DFT results

1. tetragonal ScMn<sub>4</sub>Ga<sub>8</sub> (I4/mmm, tetragonal): DFT (r2SCAN) V<sub>zz</sub> at the Sc nucleus 3.75 ×10²¹ V/m², electric field gradient asymmetry η at the scandium nucleus 0.00, abs(C<sub>Q</sub>) for Sc 19.9 MHz, highest zero-field quadrupole resonance frequency of the Sc nuclei 4.27 MHz, V<sub>zz</sub> at the Mn nucleus -4.96 ×10²¹ V/m², electric field gradient asymmetry η at the manganese nucleus 0.01